At the r2SCAN+U level, LaCu3Mn4O12 (Im-3) shows a highest NQR transition frequency for O of 1.44 MHz.